Simulation summary

triclinic Lu5InWO12 [No. 1] was studied in DFT (r2SCAN), where its volume of the conventional unit cell (19 atoms) equals 242.0 Å³.
rock-salt yttrium monoselenide [No. 225] was studied in r2SCAN+rVV10, where its volume of the unit cell (8 atoms) equals 189.0 Å³.
Within WC, zinc-blende magnesium telluride is found to have a volume of the conventional unit cell (Z = 4) of 268.1 Å³.
monoclinic LaTa2O6 [No. 12] was studied in DFT (r2SCAN), where its unit cell volume (Z = 2) equals 256.0 Å³.
Within DFT (r2SCAN), tetragonal YCo2Al2C [No. 123] is found to have a unit cell volume (6 atoms) of 82.26 Å³.
Within DFT (r2SCAN), LaTiTaO6 [C2] is found to have a volume of the conventional unit cell of 474.8 Å³ and a number of formula units Z of 4.
Within rVV10, SrCaSc2P2O2 [Pm] is found to have a cell volume of 182.9 Å³, a number of formula units Z of 1 and a volume per atom of 22.86 Å³.
cubic Mg2ScPd [No. 216] was studied in r2SCAN+SOC, where its unit cell volume equals 300.6 Å³ and its number of formula units Z equals 4.
Within DFT (r2SCAN), cubic dicesium sulfide [No. 225] is found to have a cell volume (Z = 4) of 543.4 Å³ and a volume per atom of 45.28 Å³.
tetragonal RhTa2O6 [No. 136] was studied in DFT (r2SCAN), where its cell volume V (Z = 2) equals 212.0 Å³.
Within PET-OMat-S (machine-learned potential), tetragonal Na2Mn2AsSb [No. 99] (remark: doubtful: it relaxed to a cell whose proportions differ from the given one's by over 8%) is found to have a unit cell volume of 121.7 Å³, a number of atoms in the cell of 6 and a volume per atom of 20.28 Å³.
RbK3Na2As2 [P3m1] was studied in r2SCAN+SOC, where its cell volume equals 265.8 Å³ and its number of formula units Z equals 1.
Within rVV10, rhombohedral Ti3VTe8 [No. 166] is found to have a conventional cell volume (hexagonal axes, 36 atoms) of 1020 Å³.
Within PET-MAD-S 1.6 (machine-learned potential), monoclinic TlInTe [No. 12] is found to have a volume of the conventional unit cell (Z = 4) of 402.6 Å³ and a volume per atom of 33.55 Å³.
orthorhombic InGa3Sb2As2 [No. 38] was studied in SevenNet-0 (machine-learned potential), where its conventional cell volume (16 atoms) equals 452.9 Å³.
triclinic Pb2HfZrO6 [No. 1] was studied in PET-OMat-S (machine-learned potential), where its unit-cell volume equals 147.2 Å³ and its number of formula units Z equals 1.